- Co3GaVSe8 (space group #160): DFT-PBEsol conventional cell volume (hexagonal axes, Z = 3) 719.6 Å³, volume per atom 18.45 Å³
- Hg2ZnO3 (space group #7): r²SCAN+rVV10 unit-cell volume (Z = 12) 1043 Å³, volume per atom 14.48 Å³
- Nb4NiGa (space group P4/mcc): DFT-r2SCAN conventional cell volume (12 atoms) 196.3 Å³
- Ta5Re3Ni4 (space group #123): DFT-r2SCAN volume of the unit cell (12 atoms) 174.7 Å³, volume per atom 14.56 Å³
- Ba2CdO3 (space group I4/mmm): DFT-HSE06 cell volume V 227.5 Å³, number of formula units Z 2
- Pd3Ni3GeSi2 (space group #174): DFT-PBEsol unit-cell volume (Z = 1) 113.4 Å³, volume per atom 12.60 Å³
- GdAgTl6 (space group #225): DFT-r2SCAN cell volume V (Z = 4) 858.6 Å³
- TlSe-type thallium indium selenide: PET-OMat-S (machine-learned potential) cell volume V (Z = 4) 477.6 Å³, volume per atom 29.85 Å³
- Zr5TiMo12O47Se (space group #8): r²SCAN+rVV10 volume of the conventional unit cell (132 atoms) 2045 Å³, volume per atom 15.49 Å³
- HgPb2I4 (space group #12): MACE-MPA-0 (machine-learned potential) unit cell volume 801.6 Å³, number of formula units Z 2
- AgMn2TlTe4 (space group #121): DFT-HSE06 volume of the unit cell 539.7 Å³, number of atoms in the cell 16, volume per atom 33.73 Å³
- CaTiO3 (space group R3c): DFT-PBEsol unit cell volume (hexagonal axes, Z = 6) 337.2 Å³
- LiCoC4O4 (space group P-43m): r²SCAN+rVV10 volume of the unit cell (10 atoms) 169.3 Å³, volume per atom 16.93 Å³
- WRe3STe7 (space group Pm): rev-vdW-DF2 cell volume (12 atoms) 295.5 Å³
- MgNiIr5CdB2 (space group #65): r²SCAN+U cell volume 520.4 Å³, number of formula units Z 4
- Ca2PdAu (space group #225): DFT-r2SCAN conventional cell volume (16 atoms) 360.4 Å³
- La3ZnBr3 (space group #221): DFT-r2SCAN unit-cell volume 230.5 Å³, number of formula units Z 1
- TaNbAl6 (space group C2/m): CHGNet 0.3.0 (machine-learned potential) conventional cell volume 513.0 Å³, number of atoms in the cell 32
- NbAs (space group I41md): DFT-PBEsol unit cell volume (8 atoms) 137.2 Å³
- La2YCo2 (space group #15): DFT-r2SCAN cell volume V 507.8 Å³, number of formula units Z 4
- RhIn2 (space group #225): DFT-PBEsol cell volume 247.5 Å³, number of formula units Z 4
- gold(II) fluoride (AuF2) (space group #71): r²SCAN+rVV10 volume of the unit cell (Z = 2) 92.70 Å³
- Nb2VN3 (space group C2/m): PET-OMat-S (machine-learned potential) unit cell volume (Z = 4) 245.2 Å³
- K2TeI2Br2 (space group #69): DFT-r2SCAN volume of the unit cell (Z = 4) 1107 Å³
- GaAl2PAs2 (space group #156): DFT-PBE volume of the conventional unit cell 136.7 Å³, number of atoms in the cell 6, volume per atom 22.78 Å³
- bcc vanadium metal: revTPSS unit cell volume (2 atoms) 26.20 Å³, volume per atom 13.10 Å³
- MgAl2SiP4 (space group Pmn21): DFT-r2SCAN cell volume 332.2 Å³, number of atoms in the cell 16, volume per atom 20.76 Å³
- Ca3HgO (space group #221): r²SCAN+rVV10 volume of the unit cell 110.3 Å³, number of formula units Z 1, volume per atom 22.07 Å³
- copper aluminum dioxide (CuAlO2) (space group #5): DFT-PBEsol unit cell volume (Z = 4) 174.5 Å³, volume per atom 10.90 Å³
- AlGa3PAs2Sb (space group Cm): MACE-MPA-0 (machine-learned potential) conventional cell volume 387.1 Å³, number of formula units Z 2
- MnCo (space group P-6m2): DFT (LDA) cell volume V (Z = 1) 19.61 Å³
- ScRh4Al3 (space group #229): DFT-r2SCAN conventional cell volume 223.7 Å³, number of formula units Z 2, volume per atom 13.98 Å³